DFT results

formula & measured & functional & remark & result \\
\hline
TaP(101) deposited on Bi2O2S(110) & - & r2SCAN+rVV10 with HSE06 band edges & this method failed a lab check: a barrier's change between two metals on one substrate & barrier height Φ_Bn 0.00811 eV; barrier height Φ_Bp 1.33 eV \\
Mo2C(101) deposited on SrIn2P2(0001) & - & r2SCAN+rVV10 with HSE06 band edges & this method failed a lab check: a barrier's change between two metals on one substrate & barrier height Φ_Bn 0.807 eV; barrier height Φ_Bp 0.196 eV \\
I4/mcm CuAl2(101) on Pnma SrTa2O6(101) & - & r2SCAN+rVV10 with HSE06 band edges & this method failed a lab check: a barrier's change between two metals on one substrate & barrier height Φ_Bn 0.62 eV; barrier height Φ_Bp 4.18 eV \\
CoSi2–InP(001) interface & - & r2SCAN with HSE06 band edges & this method failed a lab check: a barrier's change between two contacts on one III–V crystal; this method failed a lab check: a barrier's change between two nitrides or other such compounds on Si or Ge & barrier height Φ_Bn 0.38 eV; barrier height Φ_Bp 0.96 eV \\
ScIr–Ge(110) interface & - & r2SCAN with HSE06 band edges & this method failed its lab check & barrier height Φ_Bn 0.44 eV; barrier height Φ_Bp 0.22 eV \\
Cr–CdTe(110) interface & Cr on CdTe: Schottky barrier for holes = 0.99 eV (single crystal, p-type, stoichiometric surface, cleaved or hydrogen heat treated) & r2SCAN with HSE06 band edges & this method failed a lab check: a barrier's change between two contacts on one III–V crystal; this method failed a lab check: a barrier's change between two nitrides or other such compounds on Si or Ge & barrier height Φ_Bn -0.31 eV; barrier height Φ_Bp 1.56 eV \\
Y3Si5–ZnS(001) interface & - & r2SCAN with HSE06 band edges & this method failed a lab check: a barrier's change between two contacts on one III–V crystal; this method failed a lab check: a barrier's change between two nitrides or other such compounds on Si or Ge & barrier height Φ_Bn 0.468 eV; barrier height Φ_Bp 2.89 eV \\
Nb0.9Zr0.1O2.45–GaSb interface & - & r2SCAN with hybrid band edges & a learned potential made the glass; this method failed its lab check & band offset CBM(Nb0.9Zr0.1O2.45) − CBM(GaSb) 0.747 eV; band offset VBM(GaSb) − VBM(Nb0.9Zr0.1O2.45) 4.116 eV \\